Simulation summary

BaZn$_2$AlGe (Fmm2, no. 42) / r²SCAN / unit cell volume 439.8 Å³ / number of formula units Z 4
titanium nitride / GFN1-xTB (tight binding) / unit cell volume (8 atoms) 73.40 Å³
KNdRu$_4$As$_4$ (C2/m, no. 12) / r²SCAN / unit cell volume 385.0 Å³ / number of formula units Z 2 / volume per atom 19.25 Å³
Hf$_2$S$_3$Te (Ima2, no. 46) / PBE / unit cell volume 608.1 Å³ / number of formula units Z 4
GaAl$_5$Sb$_5$As (Cm, no. 8) / OFR2 / unit cell volume (Z = 2) 668.7 Å³
CuIn$_3$Si$_2$ (C2/m, no. 12) / r²SCAN / unit cell volume 3158 Å³ / number of atoms in the cell 144
body-centered cubic tantalum / PBE / unit cell volume 36.56 Å³ / number of atoms in the cell 2
CaLa2Au4Sn3 (P3m1) / r²SCAN / unit cell volume 257.1 Å³ / number of atoms in the cell 10
Sr$_2$Rh$_3$Zn (R-3m, no. 166) / r²SCAN / unit cell volume (hexagonal axes) 343.3 Å³ / number of formula units Z 3
Co$_2$NiAg$_3$ (P3m1, no. 156) / EAM (force field) / unit cell volume 86.00 Å³ / number of formula units Z 1
LaCu$_3$Mn$_4$O$_{12}$ (P-1, no. 2) / r²SCAN / unit cell volume 195.8 Å³ / number of formula units Z 1
MgZrPbO5 (P-1) / r²SCAN / unit cell volume (Z = 2) 204.2 Å³
Sr$_4$CaTe$_5$ (I4/mmm, no. 139) / r2SCAN+SOC / unit cell volume 734.2 Å³ / number of formula units Z 2 / volume per atom 36.71 Å³
CoPdNi$_2$ (R-3m, no. 166) / r²SCAN / unit cell volume (hexagonal axes) 142.1 Å³ / number of atoms in the cell 12
NbFe$_4$Au (F-43m, no. 216) / r²SCAN / unit cell volume 324.2 Å³ / number of formula units Z 4 / volume per atom 13.51 Å³
NaBiSeTe (R3m, no. 160) / HSE06 / unit cell volume (hexagonal axes) 357.4 Å³ / number of formula units Z 3